DFT results

La₂MgGa₃Al₄ in P4̄m2, #115 | r²SCAN | ħω_p: 3.89 eV | square root of the mean-square Fermi velocity: 4.55 ×10⁵ m/s | product of resistivity and mean free path: 16.4 ×10⁻¹⁶ Ω m² | minimum plasma frequency: 3.53 eV | Drude plasma energy (maximum over directions): 4.52 eV | ρλ along the most favorable axis: 12.3 ×10⁻¹⁶ Ω m²